amorphous Ge32Sb29Te29Se10 by r2SCAN+rVV10 (remark: a learned potential made the glass; its conductivities tend to be high) → minimum thermal conductivity κ_min at 300 K from the Cahill model 0.31 W/(m K), Cahill-Pohl minimum thermal conductivity at high temperature 0.31 W/(m K), longitudinal elastic wave speed 2.59 km s⁻¹, shear wave speed 1.45 km s⁻¹
HfFeSi [P-62m, no. 189] by r²SCAN → elastic stiffness constant C11 271 GPa, elastic stiffness constant C12 78.0 GPa, elastic stiffness constant C13 120 GPa, elastic stiffness constant C33 224 GPa, elastic stiffness constant C44 147 GPa
LuHfN [P-6m2, no. 187] by r2SCAN+SOC → formation energy from the elements -1.25 eV atom⁻¹
BaTb2NiO5 [Immm, no. 71] by r2SCAN+U → incompressibility 145 GPa
La6SbP2Se3 [C2/m, no. 12] by r2SCAN+rVV10 → electric field gradient (EFG) Vzz at antimony nuclei 1.67 ×10²¹ V/m², (Vxx − Vyy)/Vzz at the Sb site 0.27, magnitude of e²qQ/h at the Sb site 21.9 MHz, highest pure quadrupole resonance frequency of antimony 6.47 MHz, electric field gradient (EFG) Vzz at phosphorus nuclei 0.46 ×10²¹ V/m², (Vxx − Vyy)/Vzz at the P site 0.29
CaTi2O5 [Pbam] by r²SCAN → calculated VBM–CBM gap 3.10 eV
CaMn(CO3)2 [R-3, no. 148] by r2SCAN+U → mass density 3.17 g/cc, energy relative to the most stable decomposition products -1 meV atom⁻¹; vs lab value: density 3.1 g/cm³ (kutnahorite)
La2EuRhPt2Pb3 [Amm2, no. 38] by r²SCAN → 5d-projected local density of states at the Fermi level per eV per lanthanum atom 0.56, 4f-projected local density of states at the Fermi level per eV per lanthanum atom 0.073, 5d-projected local density of states at the Fermi level per eV per europium atom 0.41, 4f-projected local density of states at the Fermi level per eV per europium atom 1.56, 4d-projected local density of states at the Fermi level per eV per rhodium atom 0.43, 5d-projected local density of states at the Fermi level per eV per platinum atom 0.16
Hf2MoRu [P4/mmm, no. 123] by HSE06 → calculated VBM–CBM gap 0.00 eV
K2As [R-3m, no. 166] by r2SCAN+rVV10 → 3p orbital population per K atom (occupied states) 6.0, occupied K 3p band center relative to the valence band maximum -15.18 eV, 4s orbital population per As atom (occupied states) 1.7, occupied As 4s band center relative to the valence band maximum -9.56 eV, 4p orbital population per As atom (occupied states) 4.4, occupied As 4p band center relative to the valence band maximum -1.45 eV
hexagonal MnInO3 [P6_3cm, no. 185] by r2SCAN+U → effective density of states at the valence band edge at 300 K 6.1e+20 per cm³, energy separation to the next valence band of the same spin 0.00 eV, energy separation between the spin-up and spin-down valence-band maxima 0.49 eV
geikielite (MgTiO3) by r²SCAN → largest ωLO among the polar modes 815 1/cm
Ag2VO3F [P2_1/c, no. 14] by r²SCAN → 2p orbital population per F atom (occupied states) 5.7, occupied F 2p band center relative to the valence band maximum -3.93 eV
LuAsSe [Pnma, no. 62] by r²SCAN → elastic stiffness constant C11 150 GPa, elastic stiffness constant C12 41.4 GPa, elastic stiffness constant C13 41.3 GPa, elastic stiffness constant C22 165 GPa, elastic stiffness constant C23 57.5 GPa, elastic stiffness constant C33 156 GPa
Ru2NbAl [P4/mmm] by r²SCAN → ε1 at 633 nm 28, absorptive part ε2 of the complex permittivity for 633 nm light 24
CuCd2Cl6 [C2/m, no. 12] by r2SCAN+rVV10 shifted to the HSE06 gap → n (λ = 589 nm, E at 15° to c) 1.92, RI at 589 nm (vibration direction 29° from a) 1.99, refractive index nb at 589 nm 2.00
marcasite-type NiSb2(101)/orthorhombic BaZnOS(110) interface by r2SCAN+rVV10 (remark: this method failed a lab check: work of separation) → work of separation 1.05 J/m²
Rb5InBr6 [C2/m, no. 12] by HSE06 → calculated VBM–CBM gap 4.39 eV
Mg4Sc3S8 [C2/m, no. 12] by r²SCAN → incompressibility 82 GPa
Gd(SO4)(OH) [P2_1/c, no. 14] by r²SCAN → elastic stiffness constant C46 17.1 GPa
Ca2AsI [P3m1, no. 156] by LDA → orientationally averaged effective hole mass (harmonic average) 0.981 m0
3R-MoS2 [R3m, no. 160], at 4 GPa by rev-vdW-DF2 → lowest zone-centre optic mode frequency (negative when imaginary) 290.6 1/cm
amorphous Nb28.57O71.43, Sc substitutional on Nb, mean over sites by HSE06 (remark: this method missed its lab check; a learned potential made the glass) → vertical CTL (-1 → -2) vs. VBM 3.03 eV, Ec − E_vert(-1→-2) 1.29 eV
Cs3AuI2(1 1 0) slab [P4/mmm, no. 123] by r2SCAN+rVV10 → surface electron affinity χ from a semilocal functional 1.92 eV, surface ionization energy (IE) calculated with a semilocal XC functional 4.72 eV
C12H14N2O4S [Pc, no. 7] by r2SCAN+rVV10 shifted to the HSE06 gap → optical absorption edge at 1 μm⁻¹ (direct transitions only) 3.95 eV, calculated absorption onset energy minus bandgap 0.17 eV, optical absorption edge at 10 μm⁻¹ (direct transitions only) 3.95 eV, α at 589 nm (direct transitions only) 0.00 per μm, ideal solar cell efficiency for a 0.5 μm thick absorber with direct absorption only 0.0 %
rock-salt MgO(100) covered by tetragonal TiAl3(001) by r2SCAN+rVV10 with HSE06 band edges (remark: this method failed a lab check: a barrier's change between two metals on one substrate) → ΦBn 2.82 eV, ΦBp 3.87 eV
CaYCuTe3 [P2_1/m, no. 11] by r2SCAN+rVV10 → G 18.9 GPa, E 49.3 GPa, Poisson's ratio 0.30, mass density 5.49 g/cc, B 41.4 GPa, elastic anisotropy (universal index) 2.0
Hf4Ru7Ge6 [Im-3m] by r²SCAN → N(EF) including spin-orbit coupling 0.13 per eV per atom
HfZrTiN2 [R3m] by LDA → density of states within about 0.2 eV of the Fermi energy 0.494 states/eV per atom
Ti2ZnSn [I4/mmm] by r²SCAN → ρλ product along the least favorable axis 14.0 ×10⁻¹⁶ Ω m²
Sc3Sb2Se [Immm, no. 71] by SG4 → atomic volume 22.8 A^3/atom
Sc5Sb4Te [I4/m, no. 87] by r2SCAN+rVV10 → formation energy from the elements -1.20 eV atom⁻¹